| Formula | Space group | Method | Result |
|---|---|---|---|
| orthorhombic AgLi$_2$Br$_2$Cl | Cmc2$_1$, No. 36 | r2SCAN+rVV10 | mean Bader charge (Li) 0.90 e; mean Bader charge (Ag) 0.53 e; mean Bader charge (Br) -0.78 e; mean Bader charge (Cl) -0.76 e |
| cubic rubidium manganese chloride Rb$_6$MnCl$_8$ | Fm$\bar{3}$m, No. 225 | r2SCAN+U+rVV10 | mean Bader charge (Rb) 0.86 e; mean Bader charge (Mn) 1.47 e; mean Bader charge (Cl) -0.83 e |
| monoclinic intermetallic CaAuZn$_{11}$ | C2/m, No. 12 | r2SCAN | mean Bader charge (Ca) 1.37 e; mean Bader charge (Au) -1.05 e; mean Bader charge (Zn) -0.03 e |
| tetragonal intermetallic LaZnSn$_2$ | P4/nmm, No. 129 | r2SCAN | mean Bader charge (La) 1.39 e; mean Bader charge (Zn) -0.14 e; mean Bader charge (Sn) -0.62 e |
| tetragonal intermetallic ZrCo$_2$Ga$_5$ | I4/mmm, No. 139 | r2SCAN | mean Bader charge (Zr) 1.31 e; mean Bader charge (Co) -0.38 e; mean Bader charge (Ga) -0.11 e |
| CuZn2AlSe4 | I-42m | r2SCAN | mean Bader charge (Cu) 0.42 e; mean Bader charge (Zn) 0.83 e; mean Bader charge (Al) 2.22 e; mean Bader charge (Se) -1.07 e |
| monoclinic intermetallic Sc$_6$PtAl$_3$ | P2$_1$/m, No. 11 | r2SCAN | mean Bader charge (Sc) 1.28 e; mean Bader charge (Pt) -2.59 e; mean Bader charge (Al) -1.69 e |
| rhombohedral cesium thallium zinc chloride CsTl$_2$Zn$_2$Cl$_7$ | R32, No. 155 | r2SCAN+rVV10 | mean Bader charge (Cs) 0.89 e; mean Bader charge (Tl) 0.73 e; mean Bader charge (Zn) 1.17 e; mean Bader charge (Cl) -0.67 e |
| rhombohedral lanthanum hafnium nitride LaHfN$_2$ | R$\bar{3}$m, No. 166 | r2SCAN | mean Bader charge (La) 1.45 e; mean Bader charge (Hf) 2.30 e; mean Bader charge (N) -1.87 e |
| tetragonal W$_2$YSi$_2$C | P4/mmm, No. 123 | r2SCAN | mean Bader charge (Y) 1.78 e; mean Bader charge (W) 0.62 e; mean Bader charge (Si) -0.66 e; mean Bader charge (C) -1.68 e |
| cubic molybdenum platinum germanide Mo$_6$PtGe | Pm$\bar{3}$, No. 200 | r2SCAN | mean Bader charge (Mo) 0.34 e; mean Bader charge (Pt) -1.43 e; mean Bader charge (Ge) -0.63 e |
| trigonal cesium sodium aluminum iodide CsNaAl$_2$I$_8$ | P$\bar{3}$, No. 147 | r2SCAN+rVV10 | mean Bader charge (Cs) 0.86 e; mean Bader charge (Na) 0.86 e; mean Bader charge (Al) 2.19 e; mean Bader charge (I) -0.76 e |
| tetragonal titanium phosphide Ti$_2$P | I4/mmm, No. 139 | r2SCAN | mean Bader charge (Ti) 1.01 e; mean Bader charge (P) -2.02 e |
| orthorhombic intermetallic Hf$_6$RuRh$_5$ | Cmmm, No. 65 | r2SCAN | mean Bader charge (Hf) 1.60 e; mean Bader charge (Ru) -1.61 e; mean Bader charge (Rh) -1.60 e |
| tetragonal intermetallic Y$_3$NbRu$_4$ | P4/mmm, No. 123 | r2SCAN | mean Bader charge (Y) 1.50 e; mean Bader charge (Nb) 1.24 e; mean Bader charge (Ru) -1.43 e |
| Sr2YAgS4 | P2/m | r2SCAN | mean Bader charge (Ag) 0.48 e; mean Bader charge (Sr) 1.51 e; mean Bader charge (Y) 2.05 e; mean Bader charge (S) -1.39 e |
| Y2Au2Zn | P4/mbm | r2SCAN | mean Bader charge (Y) 1.76 e; mean Bader charge (Au) -1.60 e; mean Bader charge (Zn) -0.32 e |
| trigonal Pt$_9$Ca$_3$SiB$_2$ | P$\bar{3}$m1, No. 164 | r2SCAN | mean Bader charge (Ca) 1.44 e; mean Bader charge (Pt) -0.66 e; mean Bader charge (Si) 1.11 e; mean Bader charge (B) 0.25 e |
| cubic lithium indium nitride Li$_3$InN$_2$ | Ia$\bar{3}$, No. 206 | r2SCAN | mean Bader charge (Li) 0.86 e; mean Bader charge (In) 1.34 e; mean Bader charge (N) -1.96 e |
| orthorhombic ordered Ta$_{0.5}$Nb$_{0.5}$Pt | Cmmm, No. 65 | r2SCAN | mean Bader charge (Ta) 1.18 e; mean Bader charge (Nb) 1.12 e; mean Bader charge (Pt) -1.15 e |
| monoclinic C$_{10}$H$_8$O$_2$ | P2$_1$, No. 4 | r2SCAN+rVV10 | mean Bader charge (C) 0.19 e; mean Bader charge (H) 0.06 e; mean Bader charge (O) -1.20 e |
| A-site-ordered perovskite Mn$_4$Cu$_3$LaO$_{12}$ | - | r2SCAN+U | mean Bader charge (La) 2.13 e; mean Bader charge (Cu) 1.23 e; mean Bader charge (Mn) 1.97 e; mean Bader charge (O) -1.14 e |
| hexagonal calcium iridium nitride Ca$_3$IrN$_3$ | P6$_3$/m, No. 176 | r2SCAN | mean Bader charge (Ca) 1.44 e; mean Bader charge (Ir) 0.30 e; mean Bader charge (N) -1.54 e |
| orthorhombic holmium tin germanide HoSnGe | Cmcm, No. 63 | r2SCAN | mean Bader charge (Ho) 1.51 e; mean Bader charge (Sn) -0.50 e; mean Bader charge (Ge) -1.01 e |
| orthorhombic intermetallic CrNi$_2$Ir | Pmm2, No. 25 | r2SCAN | mean Bader charge (Cr) 0.91 e; mean Bader charge (Ni) -0.07 e; mean Bader charge (Ir) -0.76 e |
| triclinic C$_9$H$_{11}$NOS | P$\bar{1}$, No. 2 | r2SCAN+rVV10 | mean Bader charge (C) 0.17 e; mean Bader charge (H) 0.03 e; mean Bader charge (O) -1.17 e; mean Bader charge (N) -1.26 e; mean Bader charge (S) 0.58 e |
| C2H8N2S2Zn2 | Pbca | r2SCAN+rVV10 | mean Bader charge (N) -1.17 e; mean Bader charge (H) 0.22 e; mean Bader charge (Zn) 0.99 e; mean Bader charge (C) 0.35 e; mean Bader charge (S) -1.04 e |
| YCu4P3 | P4/mmm | r2SCAN | mean Bader charge (Y) 1.75 e; mean Bader charge (Cu) 0.23 e; mean Bader charge (P) -0.89 e |
| orthorhombic intermetallic Ni$_6$Rh$_5$Pt | Immm, No. 71 | r2SCAN | mean Bader charge (Ni) 0.24 e; mean Bader charge (Rh) -0.17 e; mean Bader charge (Pt) -0.57 e |
| hexagonal sodium europium gallium antimonide Na$_3$Eu$_3$GaSb$_4$ | P6$_3$mc, No. 186 | r2SCAN+rVV10 | mean Bader charge (Na) 0.80 e; mean Bader charge (Eu) 1.28 e; mean Bader charge (Ga) 0.15 e; mean Bader charge (Sb) -1.60 e |
| orthorhombic palladium zirconium germanide Pd$_2$ZrGe | Cmcm, No. 63 | r2SCAN | mean Bader charge (Pd) -0.78 e; mean Bader charge (Zr) 1.73 e; mean Bader charge (Ge) -0.18 e |
| orthorhombic intermetallic AgZn$_2$Al | Pmm2, No. 25 | r2SCAN | mean Bader charge (Ag) -0.48 e; mean Bader charge (Zn) -0.10 e; mean Bader charge (Al) 0.69 e |